Within r2SCAN, In$_{6}$WO$_{12}$ (R$\bar{3}$) is found to have a max. polar LO freq. of 698 cm-1. Within r2SCAN+U and HSE06, paramontroseite VO$_{2}$ is found to have a max. polar LO freq. of 877 cm-1. Within r2SCAN and r2SCAN+rVV10, ordered Hg$_{0.5}$Cd$_{0.5}$Te (Cm) is found to have a max. polar LO freq. of 158 cm-1. SrCaZnP$_{2}$ (Cmc2$_{1}$) was studied in r2SCAN, where its max. polar LO freq. equals 334 cm-1. Within r2SCAN, cubic HfO2 (Fm-3m) is found to have a max. polar LO freq. of 634 cm-1. Sr2ZnSbP (Cmc21) was studied in r2SCAN and r2SCAN+rVV10, where its max. polar LO freq. equals 332 cm-1. Within r2SCAN, Ba$_{7}$Sn(BO$_{3}$)$_{6}$ (R$\bar{3}$) is found to have a max. polar LO freq. of 1345 cm-1. Within r2SCAN and r2SCAN+rVV10, BaLa$_{2}$Se$_{4}$ (I$\bar{4}$2d) is found to have a max. polar LO freq. of 210 cm-1. ZnMnSn2O6 (R3) was studied in r2SCAN+U and HSE06, where its max. polar LO freq. equals 654 cm-1. SrZnB$_{2}$O$_{5}$ (C2) was studied in r2SCAN, where its max. polar LO freq. equals 1494 cm-1. Within r2SCAN+U and HSE06, Ba$_{2}$Cu$_{2}$VF$_{12}$ (P$\bar{1}$) is found to have a max. polar LO freq. of 696 cm-1. pyrochlore Tb$_{2}$Sn$_{2}$O$_{7}$ was studied in r2SCAN, where its max. polar LO freq. equals 695 cm-1. Within r2SCAN and r2SCAN+rVV10, SrCa$_{2}$Bi$_{2}$ (P$\bar{3}$m1) is found to have a max. polar LO freq. of 188 cm-1. Mg2SeS (R-3m) was studied in r2SCAN, where its max. polar LO freq. equals 367 cm-1. Within r2SCAN and r2SCAN+rVV10, Ba$_{2}$LaAlS$_{5}$ (Cmc2$_{1}$) is found to have a max. polar LO freq. of 504 cm-1. Within r2SCAN and r2SCAN+rVV10, ordered Ga$_{0.875}$Al$_{0.125}$Sb (F$\bar{4}$3m) is found to have a max. polar LO freq. of 324 cm-1.